Calculated properties

Task: estimate the DFT-HSE06 result for NaPbF3 in R3c.
Answer: computed energy gap 5.74 eV

Task: estimate the DFT-HSE06 result for Ba2Cd2O2TeSe in P3m1, trigonal.
Answer: computed energy gap 1.77 eV

Task: estimate the DD-r²SCANH with spin-orbit coupling result for Hg2SnSiP4 in I-4, tetragonal.
Answer: computed energy gap 1.12 eV

Q: What does DFT-r2SCAN give for AgAu6Zn6 in P6/mmm, hexagonal?
A: The computed energy gap is 0.00 eV.